Calculated properties

According to PET-MAD-S 1.6 (machine-learned potential), HgTe (P42/mnm) has a volume of the conventional unit cell of 301.8 Å³, a number of formula units Z of 4 and a volume per atom of 37.72 Å³. According to DFT (PBEsol), HfAuIn (Cmcm) has a unit cell volume (12 atoms) of 252.0 Å³ and a volume per atom of 21.00 Å³. At the DFT (PBEsol) level, Cu2AgIn (F-43m) shows a unit cell volume of 242.6 Å³ and a number of atoms in the cell of 16. According to DFT (r2SCAN), KNaSe (P4/nmm) has a conventional cell volume of 173.1 Å³ and a number of formula units Z of 2. At the r2SCAN+rVV10 level, Ba3Au3P2 (Cmcm) shows a unit cell volume of 908.2 Å³, a number of formula units Z of 4 and a volume per atom of 28.38 Å³. At the r2SCAN+rVV10 level, ScHCl (R-3m) shows a volume of the unit cell (hexagonal axes) of 275.2 Å³, a number of formula units Z of 6 and a volume per atom of 15.29 Å³. According to DFT (LDA), CuTi2As3 (P-4m2) has a volume of the conventional unit cell (6 atoms) of 91.56 Å³. At the r2SCAN+U level, Na2Cu(SO4)2·2H2O (P21/c) shows a cell volume of 380.4 Å³ and a number of atoms in the cell of 38. At the rVV10 level, TaOI2 (C2/m) shows a volume of the unit cell of 438.9 Å³ and a number of atoms in the cell of 16. According to DFT (PBE), Cs2TlBiF6 (Fm-3m) has a volume of the conventional unit cell of 985.8 Å³ and a number of atoms in the cell of 40. According to rigid-ion Morse (force field), ordered Al2Mg0.5Zn0.5O4 (F-43m) has a unit-cell volume of 523.9 Å³ and a number of atoms in the cell of 56. According to MACE-MPA-0 (machine-learned potential), Li2CdSiSe2STe (Cm) has a unit cell volume of 402.0 Å³ and a number of formula units Z of 2. According to MS2, cassiterite (SnO2) has a unit cell volume (6 atoms) of 72.73 Å³. At the hybrid DFT (HSE06) level, Sr2Cu2HgO2Se2 (I4/mmm) shows a conventional cell volume (18 atoms) of 340.5 Å³ and a volume per atom of 18.92 Å³. According to DFT (PBE), Ga2GeSiO7 (Cm) has a unit cell volume (Z = 2) of 252.8 Å³. According to PET-OMat-S (machine-learned potential), spinel CdIn2S4 has a cell volume of 1339 Å³ and a number of formula units Z of 8. According to DFT (r2SCAN), Li4AlSbO6 (C2) has a cell volume (24 atoms) of 212.9 Å³. According to DFT (PBE), Nb3Co8Al (R3m) has a unit cell volume (hexagonal axes) of 449.2 Å³ and a number of formula units Z of 3. At the DFT (PBE) level, TaRuB (Pmma) shows a unit cell volume (Z = 6) of 220.9 Å³ and a volume per atom of 12.27 Å³. At the hybrid DFT (HSE06) level, Na2GeSe3 (P21/c) shows a conventional cell volume (Z = 4) of 656.9 Å³ and a volume per atom of 27.37 Å³. At the rev-vdW-DF2 level, Ge2Sc2Te5 (P-3m1) shows a cell volume V of 256.8 Å³ and a number of formula units Z of 1. According to PET-MAD-S 1.6 (machine-learned potential), CaIrIn4 (Pmma) has a volume of the conventional unit cell of 277.9 Å³ and a number of atoms in the cell of 12. According to DFT (r2SCAN), PdCuAuIn (Pmmm) has a unit cell volume of 64.27 Å³, a number of formula units Z of 1 and a volume per atom of 16.07 Å³. At the DFT (PBEsol) level, HfSn2GeO8 (Cmmm) shows a cell volume V (Z = 2) of 277.4 Å³.